r²SCAN run on HfCu5Au6 (space group Immm, #71) finished: maximum ρλ over the transport axes = 25.9 ×10⁻¹⁶ Ω m²
r²SCAN with spin–orbit coupling run on PdSiSe3 (space group C2/m, #12) (remark: The undoped crystal's own electrons and holes change the coefficient by 10 μV/K or more up to 10¹⁸ per cm³ at 900 K, and the second set's often at heavier doping and lower temperature too. Those values hang on the gap, and on giving electrons and holes the same relaxation time. r2SCAN usually makes a gap too narrow) finished: ratio of electrical conductivity to relaxation time at 600 K without doping = 0.00016 ×10¹⁸ per Ω m s, ratio of electrical conductivity to relaxation time at 900 K without doping = 0.012 ×10¹⁸ per Ω m s
r²SCAN+U run on rhombohedral lanthanum iron oxide finished: valence-band separation Ev1 − Ev2 within the VBM spin channel = 0.07 eV
r²SCAN+rVV10 run on C4H6O2N2 (space group Pc, #7) finished: ΔE(VB1–VB2) = 0.02 eV